- ScMgSb (P4/nmm): r²SCAN E above hull 92 meV per atom, atomization energy per atom 3.42 eV per atom, electronic DOS g(EF) 0.51 per eV per atom, bare Sommerfeld coefficient 3.63 mJ/(mol K²), volumetric mass density 4.41 g/cm^3, formation energy E_f calculated with spin–orbit coupling (SOC) -0.654 eV per atom
- orthorhombic BaCu(CO₃)F₂ (Pbcm): r²SCAN lattice vibrational entropy at 50 K 16.8 J/(mol K), lattice vibrational entropy at 100 K 56.0 J/(mol K), lattice vibrational entropy at 200 K 128.0 J/(mol K), lattice vibrational entropy at 298 K 181.6 J/(mol K), lattice vibrational entropy at 600 K 294.4 J/(mol K), lattice vibrational entropy at 1000 K 388.0 J/(mol K)
- hexagonal intermetallic Sc₆Hf₂Zr (P-6m2): r²SCAN E above hull 46 meV per atom, atomization energy per atom 4.69 eV per atom, electronic DOS g(EF) 0.95 per eV per atom, bare Sommerfeld coefficient 20.25 mJ/(mol K²), volumetric mass density 5.48 g/cm^3, formation energy E_f calculated with spin–orbit coupling (SOC) 0.037 eV per atom
- AlInV2O8 (C2/m): r²SCAN average linear CTE at 300 K 5.378 ppm/°C, Gruneisen gamma at 300 K 0.657, heat capacity at constant pressure (300 K) 211.4 J/(mol K), entropy at 298.15 K 195.4 J/(mol K)
- triclinic Gd₃NCl₆ (P-1): r²SCAN CV,m at 50 K 82 J/(mol K), CV,m at 100 K 157 J/(mol K), CV,m at 200 K 212 J/(mol K), CV,m at 298 K 230 J/(mol K), CV,m at 600 K 244 J/(mol K), CV,m at 1000 K 247 J/(mol K)
- orthorhombic intermetallic MgPtIn₄ (Cmcm): r²SCAN atomization energy per atom 3.17 eV per atom, electronic DOS g(EF) 0.27 per eV per atom, bare Sommerfeld coefficient 3.78 mJ/(mol K²), volumetric mass density 8.26 g/cm^3, formation energy E_f calculated with spin–orbit coupling (SOC) -0.334 eV per atom
- CaYbFeN2 (C2/m): r²SCAN E above hull 91 meV per atom, atomization energy per atom 4.65 eV per atom, electronic DOS g(EF) 0.68 per eV per atom, bare Sommerfeld coefficient 8.05 mJ/(mol K²), volumetric mass density 6.57 g/cm^3, formation energy E_f calculated with spin–orbit coupling (SOC) -1.000 eV per atom
- B11 TiAu (P4/nmm): PBEsol softest optical mode frequency at q = 0 (negative if unstable) 105.4 cm^-1, average linear CTE at 300 K 9.556 ppm/°C, Gruneisen gamma at 300 K 1.925, heat capacity at constant pressure (300 K) 48.42 J/(mol K), entropy at 298.15 K 70.36 J/(mol K)